Crystal & Symmetry & System & Method & Remark & Result \\
\hline
PtPdNi3 & C2/m & neutral Pd-on-Ni antisite (next to 10 Ni and 2 Pt), 30-atom cell & r2SCAN+rVV10 & - & DOS near E$_{F}$ (about ±0.4 eV) 1.013 states/eV per atom; spin polarisation of the electronic states near the Fermi level -65.32 %; net spin magnetisation per cell 18.33 μ_B; maximum local spin moment 0.955 μ_B \\
HfNb2Co9 & R-3m & - & DFT (r2SCAN) & - & fractional change in magnetic moment per fractional change in volume 1.13; bulk modulus (K) 179 GPa \\
4H-SiC & - & yttrium replacing carbon, site 2a at 0 0 0.19 & r2SCAN with HSE06 band edges & further charges may be stable & unpaired electron count at charge +3 0.00; unpaired electron count at charge +2 1; unpaired electron count at charge +1 0.00; unpaired electron count at charge -1 0.00 \\
Ca2 H6 Ru1 & Fm-3m & - & DFT (r2SCAN) & - & E$_{f}$ -0.71 eV atom⁻¹ \\
P1 Pt1 Rh1 & Pcca & - & DFT (r2SCAN) & - & C$_{abs}$/V of a small sphere in water (400–700 nm) 18 μm²/μm³; C$_{abs}$/V of a small sphere in water (700–1350 nm) 5.5 μm²/μm³ \\
La2 Ni1 O6 Pd1 & C2/m & - & r2SCAN+U & elastically unstable & stiffness matrix element C$_{11}$ 245 GPa; stiffness matrix element C$_{12}$ 114 GPa; stiffness matrix element C$_{13}$ 143 GPa; stiffness matrix element C$_{22}$ 270 GPa; stiffness matrix element C$_{23}$ 118 GPa; stiffness matrix element C$_{33}$ 261 GPa \\
Cl6 Rb3 U1 & P2$_{1}$/c & - & r2SCAN+U & - & splitting between the top valence band and the next same-spin band 0.00 eV \\
ZnTeO4 & P2/c & - & DFT (r2SCAN) & - & modulus of elasticity in shear 67.2 GPa; elastic modulus 175 GPa; lateral contraction ratio ν 0.30; volumetric mass density 6.38 g/cm³; bulk modulus (K) 139 GPa; universal anisotropy index A^U 0.40 \\
Cr1 Hg1 O6 Se1 & C2 & - & DFT (r2SCAN) & - & 5d orbital population per Hg atom (occupied states) 9.9; normalized first moment of the occupied Hg 5d projected density of states about the VBM -5.18 eV; 3d orbital population per Cr atom (occupied states) 3.9; normalized first moment of the occupied Cr 3d projected density of states about the VBM -2.90 eV; 4p orbital population per Se atom (occupied states) 1.4; normalized first moment of the occupied Se 4p projected density of states about the VBM -7.15 eV \\
CsRbS2 & Pnma & - & hybrid DFT (HSE06) & - & calculated direct band gap 2.86 eV; calculated E$_{g}$^SOC 2.75 eV \\
Cd2 Ge1 P4 Si1 & I-4 & silicon vacancy & hybrid DFT (HSE06) & further charges may be stable & charge-state transition level (+2/0) referenced to the VBM 0.43 eV; charge-state transition level (+2/0) under the CBM 1.66 eV; charge-state transition level (0/-2) referenced to the VBM 1.69 eV; charge-state transition level (0/-2) under the CBM 0.39 eV; charge-state transition level (-2/-4) referenced to the VBM 2.05 eV; charge-state transition level (-2/-4) under the CBM 0.03 eV \\
Cu2 Se2 Sr1 & I4/mmm & - & DFT (PBEsol) & - & min. optical phonon freq. at Γ (imag. as negative) 80.68 cm⁻¹ \\
I-4 Zr3Te(110) on P4/nmm SnO(001) & - & - & r2SCAN+rVV10 & - & shortest nearest-neighbour distance across the interface 1.96 Å; interface dipole -0.67 eV \\
In2SiO5 & Pnnm & - & DFT (r2SCAN) & - & ⟨V$_{Bader}$⟩(In) 12.5 Å3; ⟨V$_{Bader}$⟩(Si) 2.9 Å3; ⟨V$_{Bader}$⟩(O) 15.9 Å3 \\
Ga1 Te1 Y2 & Cmcm & - & r2SCAN+rVV10 & - & volumetric mass density 5.94 g/cm³; energy relative to competing phases 3 meV atom⁻¹; cohesive energy of the solid 4.76 eV atom⁻¹; density of states at the Fermi level 0.59 per eV per atom \\
Bi1 La1 Na2 S4 & P2/m & - & DFT (PBEsol) & - & m$_{h}$* (harmonic average over directions) 0.545 m_e; arithmetic mean of the Voigt and Reuss shear moduli 24.75 GPa; Young's modulus (Voigt–Reuss–Hill average) 62.12 GPa; ν$_{VRH}$ 0.255; polycrystalline longitudinal sound velocity 4.094 km s⁻¹ \\
Ag1 Cu1 Hg1 Se1 Si1 Te3 & P1 & - & DFT (PBEsol) & - & min. optical phonon freq. at Γ (imag. as negative) 24.10 cm⁻¹ \\
β-NpBr$_{3}$ & - & - & r2SCAN+rVV10 shifted to the HSE06 gap & - & index of refraction along a at a wavelength of 589 nm 2.25; n (E ∥ b, λ = 589 nm) 2.05; refractive index at 589 nm for light polarized along c 2.13 \\
Rb2MnZr2Se6 & C2/m & - & r2SCAN+rVV10 & - & Curie–Weiss θ -18 K \\
RbKOsO2F4 & Cm & - & DFT-LDA & doubtful: it includes the strain energy of another functional's geometry & E$_{f}$ -2.23 eV atom⁻¹ \\
Al2 O7 Si2 & C2/c & - & a fit to the RPA's screening (on r2SCAN's bands) & - & range-separation parameter of the model dielectric function 1.44 Å⁻¹ \\
Bi2 O1 Y2 & C2/m & - & r2SCAN+rVV10 & - & volume 25.5 Å³ per atom \\
Al22 Mg7 O40 & C2 & - & DFT (r2SCAN) & - & bulk modulus K 194 GPa \\
Si1 W1 & P4/nmm & -1% uniaxial strain along [100] & hybrid DFT (HSE06) & - & min. optical phonon freq. at Γ (imag. as negative) 176.2 cm⁻¹ \\